First-principles data

When tetragonal Pd4La2GeAs3 (P-4m2, tetragonal) is calculated with r²SCAN, the energy above the hull (EAH) is 39 meV/atom, the cohesive energy is 4.67 eV atom⁻¹, the Fermi-level density of states is 0.38 per eV per atom, the bare electronic specific heat coefficient γ is 8.9 mJ/(mol K²) and the density ρ is 8.48 g/cm³.

We ran r²SCAN on orthorhombic SnCuY (Pnma, orthorhombic) and found that its energy above the hull (EAH) is 40 meV/atom, its cohesive energy is 4.40 eV atom⁻¹, its Fermi-level density of states is 0.30 per eV per atom, its bare electronic specific heat coefficient γ is 2.10 mJ/(mol K²), its density ρ is 7.01 g/cm³ and its ΔHf (incl. SOC) is -0.642 eV atom⁻¹.

We ran r²SCAN on orthorhombic Fe10YSi2 (Immm, orthorhombic) and found that its energy above the hull (EAH) is 38 meV/atom, its cohesive energy is 4.81 eV atom⁻¹, its Fermi-level density of states is 0.59 per eV per atom, its bare electronic specific heat coefficient γ is 18.2 mJ/(mol K²) and its density ρ is 6.94 g/cm³.

When rhombohedral Sn2Rh3Sc2 (R3m, rhombohedral) is calculated with r²SCAN, the energy above the hull (EAH) is 0.0 meV/atom, the cohesive energy is 5.38 eV atom⁻¹, the Fermi-level density of states is 0.34 per eV per atom, the bare electronic specific heat coefficient γ is 5.53 mJ/(mol K²), the density ρ is 8.29 g/cm³ and the ΔHf (incl. SOC) is -0.958 eV atom⁻¹.

We ran r²SCAN on tetragonal BiPd6Sb (P4/mmm, tetragonal) and found that its energy above the hull (EAH) is 55 meV/atom, its cohesive energy is 3.96 eV atom⁻¹, its Fermi-level density of states is 0.88 per eV per atom, its bare electronic specific heat coefficient γ is 16.72 mJ/(mol K²), its density ρ is 11.98 g/cm³ and its ΔHf (incl. SOC) is -0.250 eV atom⁻¹.

When tetragonal GaAuV2 (P4/mmm, tetragonal) is calculated with r²SCAN, the energy above the hull (EAH) is 0.0 meV/atom, the cohesive energy is 4.20 eV atom⁻¹, the Fermi-level density of states is 0.35 per eV per atom, the bare electronic specific heat coefficient γ is 3.28 mJ/(mol K²), the density ρ is 10.21 g/cm³ and the ΔHf (incl. SOC) is -0.318 eV atom⁻¹.

In the lab, Mg3Ce (Fm-3m) shows a Sommerfeld coefficient of 370 mJ/(mol K²) (single crystal, heavy fermion, from C/T fit, heat capacity). When cubic Mg3Ce (Fm-3m, cubic) is calculated with r²SCAN, the energy above the hull (EAH) is 0.0 meV/atom, the cohesive energy is 2.37 eV atom⁻¹, the Fermi-level density of states is 0.57 per eV per atom, the bare electronic specific heat coefficient γ is 5.32 mJ/(mol K²) and the density ρ is 3.45 g/cm³.

We ran r2SCAN+U on orthorhombic MnCuLa2Sr2O8 (Pmmm, orthorhombic) and found that its energy above the hull (EAH) is 59 meV/atom, its Fermi-level density of states is 0.06 per eV per atom, its bare electronic specific heat coefficient γ is 2.0 mJ/(mol K²) and its density ρ is 6.27 g/cm³.

When orthorhombic InAg5Ba12 (Immm, orthorhombic) is calculated with r²SCAN, the energy above the hull (EAH) is 13 meV/atom, the cohesive energy is 2.50 eV atom⁻¹, the Fermi-level density of states is 0.68 per eV per atom, the bare electronic specific heat coefficient γ is 28.8 mJ/(mol K²) and the density ρ is 4.84 g/cm³.

We ran r²SCAN on tetragonal SnHfY (P4/nmm, tetragonal) and found that its energy above the hull (EAH) is 17 meV/atom, its cohesive energy is 5.21 eV atom⁻¹, its Fermi-level density of states is 0.57 per eV per atom, its bare electronic specific heat coefficient γ is 4.05 mJ/(mol K²), its density ρ is 8.28 g/cm³ and its ΔHf (incl. SOC) is -0.629 eV atom⁻¹.

When Ti3CrCo2 (Cmmm) is calculated with r²SCAN, the energy above the hull (EAH) is 52 meV/atom, the cohesive energy is 4.72 eV atom⁻¹, the Fermi-level density of states is 0.77 per eV per atom, the bare electronic specific heat coefficient γ is 10.86 mJ/(mol K²) and the density ρ is 6.40 g/cm³.

We ran r²SCAN on La2GeSi (Cmc21) and found that its energy above the hull (EAH) is 19 meV/atom, its cohesive energy is 4.97 eV atom⁻¹, its Fermi-level density of states is 0.66 per eV per atom, its bare electronic specific heat coefficient γ is 6.24 mJ/(mol K²) and its density ρ is 5.96 g/cm³.

We ran r2SCAN+rVV10 on SrCa3Ni2 (C2/m) and found that its energy above the hull (EAH) is 38 meV/atom, its cohesive energy is 3.09 eV atom⁻¹, its Fermi-level density of states is 0.63 per eV per atom, its bare electronic specific heat coefficient γ is 9.00 mJ/(mol K²) and its density ρ is 2.96 g/cm³.

When tetragonal Ti4SiP (P4/mcc, tetragonal) is calculated with r²SCAN, the energy above the hull (EAH) is 71 meV/atom, the cohesive energy is 5.36 eV atom⁻¹, the Fermi-level density of states is 0.46 per eV per atom, the bare electronic specific heat coefficient γ is 6.54 mJ/(mol K²) and the density ρ is 4.63 g/cm³.

We ran r²SCAN on monoclinic Pd6As2Se (C2/m, monoclinic) and found that its energy above the hull (EAH) is 90 meV/atom, its cohesive energy is 3.94 eV atom⁻¹, its Fermi-level density of states is 0.44 per eV per atom, its bare electronic specific heat coefficient γ is 9.36 mJ/(mol K²) and its density ρ is 9.83 g/cm³.

When Ti2TaZn (P4/mmm) is calculated with r²SCAN, the energy above the hull (EAH) is 58 meV/atom, the cohesive energy is 4.78 eV atom⁻¹, the Fermi-level density of states is 1.06 per eV per atom, the bare electronic specific heat coefficient γ is 10.04 mJ/(mol K²), the density ρ is 8.53 g/cm³ and the ΔHf (incl. SOC) is -0.082 eV atom⁻¹.